formula, symmetry, method, result
TaLaO4, P2/c, DFT (r2SCAN), 46 component of the elastic stiffness tensor in Voigt notation -11.6 GPa
MoTaC, P4/nmm, DFT (r2SCAN), 11 component of the elastic stiffness tensor in Voigt notation 511 GPa; 12 component of the elastic stiffness tensor in Voigt notation 170 GPa; 13 component of the elastic stiffness tensor in Voigt notation 188 GPa; 33 component of the elastic stiffness tensor in Voigt notation 508 GPa; 44 component of the elastic stiffness tensor in Voigt notation 134 GPa; 66 component of the elastic stiffness tensor in Voigt notation 230 GPa
SrGeF6, R-3, DFT (r2SCAN), 15 component of the elastic stiffness tensor in Voigt notation -13.8 GPa
NbMnMg2O6, P1, r2SCAN+U, 24 component of the elastic stiffness tensor in Voigt notation 29.2 GPa; 25 component of the elastic stiffness tensor in Voigt notation -5.5 GPa; 26 component of the elastic stiffness tensor in Voigt notation 1.7 GPa; 34 component of the elastic stiffness tensor in Voigt notation 23.6 GPa; 35 component of the elastic stiffness tensor in Voigt notation -11.4 GPa; 36 component of the elastic stiffness tensor in Voigt notation -1.3 GPa
C12H8CdN8S2, P-1, r2SCAN+rVV10, 24 component of the elastic stiffness tensor in Voigt notation -10.3 GPa; 25 component of the elastic stiffness tensor in Voigt notation -10.9 GPa; 26 component of the elastic stiffness tensor in Voigt notation 11.3 GPa; 34 component of the elastic stiffness tensor in Voigt notation -7.7 GPa; 35 component of the elastic stiffness tensor in Voigt notation -4.9 GPa; 36 component of the elastic stiffness tensor in Voigt notation 4.6 GPa
Mn2CuS4, Fd-3m, DFT (r2SCAN), 11 component of the elastic stiffness tensor in Voigt notation 111 GPa; 12 component of the elastic stiffness tensor in Voigt notation 76.1 GPa; 44 component of the elastic stiffness tensor in Voigt notation 47.4 GPa
ScKO2, R-3m, DFT (r2SCAN), 11 component of the elastic stiffness tensor in Voigt notation 237 GPa; 12 component of the elastic stiffness tensor in Voigt notation 66.1 GPa; 13 component of the elastic stiffness tensor in Voigt notation 42.4 GPa; 33 component of the elastic stiffness tensor in Voigt notation 211 GPa; 44 component of the elastic stiffness tensor in Voigt notation 49.9 GPa; 14 component of the elastic stiffness tensor in Voigt notation 8.8 GPa
monoclinic W2LuKO8, -, DFT (r2SCAN), 46 component of the elastic stiffness tensor in Voigt notation -20.0 GPa
V6Fe4Mn3O24, P-1, r2SCAN+U, 44 component of the elastic stiffness tensor in Voigt notation 44.4 GPa; 55 component of the elastic stiffness tensor in Voigt notation 40.9 GPa; 66 component of the elastic stiffness tensor in Voigt notation 39.8 GPa; 14 component of the elastic stiffness tensor in Voigt notation -9.0 GPa; 15 component of the elastic stiffness tensor in Voigt notation -11.2 GPa; 16 component of the elastic stiffness tensor in Voigt notation -2.8 GPa
CrThO10I2, P212121, DFT (r2SCAN), 11 component of the elastic stiffness tensor in Voigt notation 33.0 GPa; 12 component of the elastic stiffness tensor in Voigt notation 38.0 GPa; 13 component of the elastic stiffness tensor in Voigt notation 26.5 GPa; 22 component of the elastic stiffness tensor in Voigt notation 93.4 GPa; 23 component of the elastic stiffness tensor in Voigt notation 45.9 GPa; 33 component of the elastic stiffness tensor in Voigt notation 76.0 GPa
Al2Zn3Te6, R3, r2SCAN+rVV10, 15 component of the elastic stiffness tensor in Voigt notation -0.3 GPa
Sr3MoO6, P21/c, DFT (r2SCAN), 44 component of the elastic stiffness tensor in Voigt notation 55.9 GPa; 55 component of the elastic stiffness tensor in Voigt notation 47.5 GPa; 66 component of the elastic stiffness tensor in Voigt notation 59.4 GPa; 15 component of the elastic stiffness tensor in Voigt notation -3.0 GPa; 25 component of the elastic stiffness tensor in Voigt notation 16.9 GPa; 35 component of the elastic stiffness tensor in Voigt notation -18.7 GPa